With r²SCAN, we obtain for CaAsP (Pm, no. 6) an average phonon frequency of 188 1/cm, a ΘD from the first moment of the phonon DOS of 361 K, a max. phononic bandgap width of 23 1/cm, a ZPVE of 35.0 meV/atom and a cv at 298 K of 0.474 J g⁻¹ K⁻¹.

Calculations on Ru2CaBa3O9 (P-3m1, no. 164) with r²SCAN yield an average phonon frequency of the Ba atoms of 100 1/cm, an average phonon frequency of the Ca atoms of 270 1/cm, an average phonon frequency of the Ru atoms of 261 1/cm and an average phonon frequency of the O atoms of 388 1/cm.

Calculations on Ag3CuIn4Te8 (P-4) with r2SCAN+rVV10 yield an average phonon frequency of the Ag atoms of 81 1/cm, an average phonon frequency of the Cu atoms of 116 1/cm, an average phonon frequency of the In atoms of 114 1/cm and an average phonon frequency of the Te atoms of 110 1/cm.

With r²SCAN, we obtain for RhMgCuF6 (P4_2nm, no. 102) an average phonon frequency of the Cu atoms of 148 1/cm, an average phonon frequency of the Mg atoms of 314 1/cm, an average phonon frequency of the Rh atoms of 236 1/cm and an average phonon frequency of the F atoms of 290 1/cm.

With r²SCAN, we obtain for Ga4As3N (P-43m, no. 215) an average phonon frequency of 217 1/cm, a ΘD from the first moment of the phonon DOS of 417 K, a max. phononic bandgap width of 150 1/cm, a ZPVE of 40.4 meV/atom and a cv at 298 K of 0.346 J g⁻¹ K⁻¹.

With r2SCAN+rVV10, we obtain for RbAs (P2_12_12_1, no. 19) an average phonon frequency of the Rb atoms of 72 1/cm and an average phonon frequency of the As atoms of 132 1/cm.

With r2SCAN+U, we obtain for Cr2PtO6 (Pnnm, no. 58) an average phonon frequency of 413 1/cm, a ΘD from the first moment of the phonon DOS of 792 K, a max. phononic bandgap width of 15 1/cm, a ZPVE of 76.7 meV/atom and a cv at 298 K of 0.405 J g⁻¹ K⁻¹.

With r²SCAN, we obtain for Ba3Zr2TiO9 (P-3m1) an average phonon frequency of the Ba atoms of 105 1/cm, an average phonon frequency of the Zr atoms of 229 1/cm, an average phonon frequency of the Ti atoms of 286 1/cm and an average phonon frequency of the O atoms of 366 1/cm.

Calculations on IrAlYO6 (P-31c, no. 163) with r²SCAN yield an average phonon frequency of the Y atoms of 161 1/cm, an average phonon frequency of the Al atoms of 400 1/cm, an average phonon frequency of the Ir atoms of 206 1/cm and an average phonon frequency of the O atoms of 470 1/cm.

Calculations on VMgSi2O6 (C2/c, no. 15) with r2SCAN+U yield an average phonon frequency of the Mg atoms of 311 1/cm, an average phonon frequency of the V atoms of 267 1/cm, an average phonon frequency of the Si atoms of 592 1/cm and an average phonon frequency of the O atoms of 519 1/cm.

Calculations on CoFe3 (P4/mmm, no. 123) with r²SCAN yield an average phonon frequency of the Fe atoms of 235 1/cm and an average phonon frequency of the Co atoms of 229 1/cm.

With r²SCAN, we obtain for Ba3LaRhO6 (R-3c) an average phonon frequency of the Ba atoms of 106 1/cm, an average phonon frequency of the La atoms of 147 1/cm, an average phonon frequency of the Rh atoms of 224 1/cm and an average phonon frequency of the O atoms of 343 1/cm.

Calculations on Fe2Mn3Ge3O12 (Ia-3d, no. 230) with r2SCAN+U yield an average phonon frequency of the Mn atoms of 147 1/cm, an average phonon frequency of the Fe atoms of 257 1/cm, an average phonon frequency of the Ge atoms of 296 1/cm and an average phonon frequency of the O atoms of 445 1/cm.

With r2SCAN+U, we obtain for IrNiAgF6 (P-31c, no. 163) an average phonon frequency of the Ag atoms of 87 1/cm, an average phonon frequency of the Ni atoms of 229 1/cm, an average phonon frequency of the Ir atoms of 174 1/cm and an average phonon frequency of the F atoms of 321 1/cm.

Calculations on Y(CH3ON)2(HCO2)3 (C2, no. 5) with r²SCAN yield an average phonon frequency of the N atoms of 642 1/cm, an average phonon frequency of the H atoms of 1667 1/cm, an average phonon frequency of the Y atoms of 184 1/cm, an average phonon frequency of the C atoms of 908 1/cm and an average phonon frequency of the O atoms of 471 1/cm.

Calculations on C6H7NS (Pc, no. 7) with r2SCAN+rVV10 yield an average phonon frequency of the C atoms of 842 1/cm, an average phonon frequency of the H atoms of 1654 1/cm, an average phonon frequency of the N atoms of 721 1/cm and an average phonon frequency of the S atoms of 247 1/cm.

Calculations on SiNF (Pmn2_1, no. 31) with r2SCAN+rVV10 yield an average phonon frequency of the Si atoms of 562 1/cm, an average phonon frequency of the N atoms of 704 1/cm and an average phonon frequency of the F atoms of 350 1/cm.

With r²SCAN, we obtain for rhombohedral BiAlO3 (R3c) an average phonon frequency of the Bi atoms of 101 1/cm, an average phonon frequency of the Al atoms of 401 1/cm and an average phonon frequency of the O atoms of 431 1/cm.

With r²SCAN, we obtain for Co2DySi2 (I4/mmm, no. 139) an average phonon frequency of the Dy atoms of 114 1/cm, an average phonon frequency of the Co atoms of 240 1/cm and an average phonon frequency of the Si atoms of 349 1/cm.

Calculations on wurtzite GaP (P6_3mc, no. 186) with r²SCAN yield an average phonon frequency of the Ga atoms of 181 1/cm and an average phonon frequency of the P atoms of 321 1/cm.

With r2SCAN+rVV10, we obtain for SrMn2Sb2 (P-3m1) an average phonon frequency of the Sr atoms of 108 1/cm, an average phonon frequency of the Mn atoms of 151 1/cm and an average phonon frequency of the Sb atoms of 113 1/cm.

With r2SCAN+rVV10, we obtain for Ga2TeSeS (Cc, no. 9) an average phonon frequency of the Ga atoms of 172 1/cm, an average phonon frequency of the Te atoms of 115 1/cm, an average phonon frequency of the Se atoms of 135 1/cm and an average phonon frequency of the S atoms of 250 1/cm.

Calculations on SrSc3B4O12 (R32, no. 155) with r²SCAN yield an average phonon frequency of 491 1/cm, a ΘD from the first moment of the phonon DOS of 943 K, a max. phononic bandgap width of 203 1/cm, a ZPVE of 91.4 meV/atom and a cv at 298 K of 0.720 J g⁻¹ K⁻¹.

With r²SCAN, we obtain for CrTiP (P-62m, no. 189) an average phonon frequency of the Ti atoms of 238 1/cm, an average phonon frequency of the Cr atoms of 271 1/cm and an average phonon frequency of the P atoms of 356 1/cm.

Calculations on BaSn4(PO4)6 (R-3) with r²SCAN yield an average phonon frequency of the Ba atoms of 96 1/cm, an average phonon frequency of the Sn atoms of 214 1/cm, an average phonon frequency of the P atoms of 656 1/cm and an average phonon frequency of the O atoms of 516 1/cm.

With r²SCAN, we obtain for cubic Laves phase Ir2Sr an average phonon frequency of the Sr atoms of 144 1/cm and an average phonon frequency of the Ir atoms of 97 1/cm.

Calculations on CrAgSe2 (R3m, no. 160) with r²SCAN yield an average phonon frequency of the Ag atoms of 59 1/cm, an average phonon frequency of the Cr atoms of 219 1/cm and an average phonon frequency of the Se atoms of 156 1/cm.

Calculations on NbMnO3 (P-1, no. 2) with r2SCAN+U yield an average phonon frequency of the Mn atoms of 186 1/cm, an average phonon frequency of the Nb atoms of 247 1/cm and an average phonon frequency of the O atoms of 422 1/cm.

Calculations on RhSeF (C2/m, no. 12) with r2SCAN+rVV10 yield an average phonon frequency of the Rh atoms of 202 1/cm, an average phonon frequency of the Se atoms of 198 1/cm and an average phonon frequency of the F atoms of 271 1/cm.

With r2SCAN+rVV10, we obtain for In(IO3)3 (R-3) an average phonon frequency of the In atoms of 164 1/cm, an average phonon frequency of the I atoms of 195 1/cm and an average phonon frequency of the O atoms of 421 1/cm.

Calculations on NpLa3K4Se8 (R-3m, no. 166) with r2SCAN+rVV10 yield an average phonon frequency of the K atoms of 119 1/cm, an average phonon frequency of the La atoms of 110 1/cm, an average phonon frequency of the Np atoms of 82 1/cm and an average phonon frequency of the Se atoms of 122 1/cm.

With r2SCAN+rVV10, we obtain for AlBa3S4Br (Pnma, no. 62) an average phonon frequency of the Ba atoms of 84 1/cm, an average phonon frequency of the Al atoms of 356 1/cm, an average phonon frequency of the S atoms of 209 1/cm and an average phonon frequency of the Br atoms of 95 1/cm.